Calculated properties

SevenNet-0 (machine-learned potential) gives LaIrP (space group P6₃/mmc) a volume of the unit cell (Z = 2) of 125.2 Å³.
WC gives CsRbPdH4 (space group Pmmm) a volume of the unit cell of 152.8 Å³ and a number of formula units Z of 1.
DFT-r2SCAN gives ErPdCu₄ (space group F4̄3m) a volume of the unit cell of 341.7 Å³, a number of atoms in the cell of 24 and a volume per atom of 14.24 Å³.
SevenNet-0 (machine-learned potential) predicts that SrTiNb₂O₈ (space group C2/m) has a volume of the unit cell of 394.9 Å³, a number of atoms in the cell of 24 and a volume per atom of 16.45 Å³.
DFT-r2SCAN predicts that CuAsSe (space group Pnma) has a volume of the unit cell of 257.2 Å³ and a number of atoms in the cell of 12.
PBE0 predicts that Ba₄CaZnSi₈B₄O₂₈ (space group Cm) has a volume of the unit cell of 1208 Å³ and a number of atoms in the cell of 92.
r2SCAN+U gives LiGdMo2O8 (space group P2/c) a volume of the unit cell (24 atoms) of 294.7 Å³.
DFT-r2SCAN gives Cs₂Zn₃N₂S (space group P2₁/m) a volume of the unit cell of 425.8 Å³ and a number of formula units Z of 2.
DFT-r2SCAN predicts that TaCu₃ (space group P4/mmm) has a volume of the unit cell (Z = 1) of 52.48 Å³.
PET-OMat-S (machine-learned potential) gives MgO (space group Fm3̄m) a volume of the unit cell (Z = 4) of 77.12 Å³.
DFT-r2SCAN gives HfTaNbON₄ (space group Cmc2₁) a volume of the unit cell (Z = 4) of 421.4 Å³.
DFT-r2SCAN gives Ti2RuNiSb2 (space group I-42d) a volume of the unit cell of 435.5 Å³ and a number of atoms in the cell of 24.
DFT-PBEsol gives Ba₂SnO₄ (space group Fddd) a volume of the unit cell (56 atoms) of 1106 Å³ and a volume per atom of 19.75 Å³.
DFT-r2SCAN predicts that Na₃ErV₂O₈ (space group P2₁/c) has a volume of the unit cell of 378.8 Å³ and a number of formula units Z of 2.
WC gives Pb₅SSe₃Te (space group I4mm) a volume of the unit cell (20 atoms) of 590.9 Å³.
DFT-r2SCAN predicts that NpAsS (space group P4/nmm) has a volume of the unit cell of 128.2 Å³, a number of atoms in the cell of 6 and a volume per atom of 21.37 Å³.
MACE-MPA-0 (machine-learned potential) predicts that YHfIr₂ (space group P4/mmm) has a volume of the unit cell (Z = 1) of 76.03 Å³ and a volume per atom of 19.01 Å³.
r2SCAN+rVV10 predicts that NiCu2Si (space group I4/mmm) has a volume of the unit cell of 88.21 Å³ and a number of atoms in the cell of 8.
DFT-PBE gives ZrTa₂B₄ (space group Immm) a volume of the unit cell (Z = 2) of 152.2 Å³.
DFT-PBE gives LiPd₃ (space group Fm3̄m) a volume of the unit cell of 238.1 Å³ and a number of formula units Z of 4.
DFT-r2SCAN predicts that Zr₆BN₄ (space group C2/m) has a volume of the unit cell of 301.6 Å³ and a number of atoms in the cell of 22.
DFT-r2SCAN gives Mg₂Sc₂O₅ (space group C2/m) a volume of the unit cell (Z = 2) of 200.5 Å³.
GFN1-xTB (tight binding) gives GeSi5 (space group Imm2) a volume of the unit cell of 268.5 Å³ and a number of formula units Z of 2.
DFT (LDA) predicts that CaRu₂Al₃ (space group P4/mmm) has a volume of the unit cell (Z = 1) of 94.99 Å³ and a volume per atom of 15.83 Å³.
DFT-PBE gives Al₃B₅C (space group Amm2) a volume of the unit cell of 156.4 Å³ and a number of atoms in the cell of 18.
PET-MAD-S 1.6 (machine-learned potential) predicts that CaHfIrZn (space group F-43m) has a volume of the unit cell (16 atoms) of 300.8 Å³.
CHGNet 0.3.0+D3(BJ) (machine-learned potential) gives InTe (space group R3m) (remark: doubtful: it relaxed to a cell whose proportions differ from the given one's by over 8%) a volume of the unit cell (hexagonal axes, 12 atoms) of 419.8 Å³.
HSEsol gives TiOCl (space group Pmmn) a volume of the unit cell of 107.0 Å³, a number of formula units Z of 2 and a volume per atom of 17.83 Å³.
DFT-PBE predicts that TaZrC₂ (space group P4/mmm) has a volume of the unit cell of 48.03 Å³, a number of formula units Z of 1 and a volume per atom of 12.01 Å³.
DFT-r2SCAN gives BaRhO₃ (space group Pm3̄m) a volume of the unit cell (5 atoms) of 65.05 Å³ and a volume per atom of 13.01 Å³.
DFT-PBEsol gives CsAuBr₂ (space group P4/nmm) (remark: doubtful) a volume of the unit cell of 269.4 Å³ and a number of atoms in the cell of 8.
DFT-r2SCAN predicts that Cu₂Al (space group I4/mmm) has a volume of the unit cell (6 atoms) of 73.56 Å³.